{"formula": "orthorhombic Ba₃Au₄", "sg": "Cmcm, orthorhombic", "xc": "r²SCAN", "Fermi-level DOS projected onto Ba 5d orbitals (per eV per Ba atom)": 0.89, "Fermi-level DOS projected onto Au 5d orbitals (per eV per Au atom)": 0.040}
{"formula": "orthorhombic PtGe₂ (010) on a rock-salt MgO (100) substrate", "xc": "r2SCAN+rVV10", "minimum distance across the interface d_min [Å]": 2.20, "dipole-induced potential shift at the interface [eV]": 2.44}
{"formula": "rutile hafnia", "sg": "P4₂/mnm, tetragonal", "case": "missing O atom", "xc": "DD-RSH-CAM", "remark": "further charges may be stable", "ε(2+/+) − E_v [eV]": 4.13, "E_c − ε(2+/+) [eV]": 2.74, "ε(+/0) − E_v [eV]": 4.88, "E_c − ε(+/0) [eV]": 1.98}
{"formula": "YAg3S3", "sg": "R-3", "xc": "r2SCAN with spin–orbit coupling", "900 K conductivity-to-relaxation-time ratio (undoped) [×10¹⁸ per Ω m s]": 0.00019}
{"formula": "monoclinic BiAuO₂", "sg": "C2/m, monoclinic", "xc": "r²SCAN", "formation enthalpy [eV atom⁻¹]": -0.77}
{"formula": "triclinic Li₂MgFeF₆", "sg": "P1, triclinic", "xc": "HSE", "computed band gap E_g [eV]": 4.37}
{"formula": "TeSe2", "sg": "P-3m1", "xc": "HSE06 with spin–orbit coupling", "intrinsic Seebeck coefficient at 300 K [μV K⁻¹]": -98, "intrinsic Seebeck coefficient at 600 K [μV K⁻¹]": -21, "intrinsic Seebeck coefficient at 900 K [μV K⁻¹]": 0}
{"formula": "monoclinic CsSrNbSe₄", "sg": "P2₁/m, monoclinic", "xc": "r2SCAN+rVV10", "Cs 5p PDOS per atom integrated over occupied states": 6.0, "occupied Cs 5p band center relative to the valence band maximum [eV]": -7.64, "Nb 4d PDOS per atom integrated over occupied states": 4.0, "Se 4p PDOS per atom integrated over occupied states": 4.8, "occupied Se 4p band center relative to the valence band maximum [eV]": -1.60}
{"formula": "monoclinic YScSe₃", "sg": "C2/m, monoclinic", "case": "Mg replacing Sc, crystallographic site 2d, (x, y, z) = (0, 0.5, 0.5)", "xc": "HSE", "ε(0/-) − E_v [eV]": 0.01, "E_c − ε(0/-) [eV]": 1.43}
{"formula": "Cs2SiSe4", "sg": "C2/m", "xc": "r2SCAN+rVV10", "energy above the convex hull [meV per atom]": 0.0, "cohesive energy [eV atom⁻¹]": 3.50, "density ρ [g cm⁻³]": 4.14}
{"formula": "hexagonal Nb₃SeS₃", "sg": "P6₃/m, hexagonal", "xc": "r²SCAN", "⟨V_Bader⟩(Nb) [Å3]": 13.6, "⟨V_Bader⟩(Se) [Å3]": 21.1, "⟨V_Bader⟩(S) [Å3]": 24.4}
{"formula": "monoclinic La₄AgC", "sg": "C2/c, monoclinic", "xc": "r²SCAN", "reflectance at a wavelength of 450 nm [%]": 47, "reflectance at a wavelength of 550 nm [%]": 53, "reflectance at a wavelength of 633 nm [%]": 53, "reflectance at a wavelength of 650 nm [%]": 54}
{"formula": "monoclinic CuSc₆Se₅", "sg": "C2/m, monoclinic", "xc": "r²SCAN", "C44 [GPa]": 62.5, "C55 [GPa]": 62.0, "C66 [GPa]": 51.7, "C15 [GPa]": -13.7, "C25 [GPa]": 14.6, "C35 [GPa]": -0.4}
{"formula": "hexagonal BaAu₂Zn₃", "sg": "P6/mmm, hexagonal", "xc": "r²SCAN", "density of states at the Fermi level with spin-orbit coupling [per eV per atom]": 0.48}
{"formula": "tetragonal VPd₄Zn", "sg": "P4/mmm, tetragonal", "xc": "r²SCAN", "remark": "metallic, and in good metals electrons carry most of the heat", "B/G": 2.97, "longitudinal sound velocity [km s⁻¹]": 4.83, "S-wave velocity V_S [km s⁻¹]": 2.33, "v_m [km s⁻¹]": 2.62, "Debye temperature T_D [K]": 320, "amorphous limit of the lattice thermal conductivity [W/m-K]": 0.89}
{"formula": "Zr5Al3", "sg": "P63/mcm", "case": "(10-10) surface, ending in Zr over Zr and Al", "lab value": "Zr5Al3 (phase not stated): work function = 3 eV (1550 K, approximate)", "xc": "r²SCAN", "work function Φ [eV]": 3.46}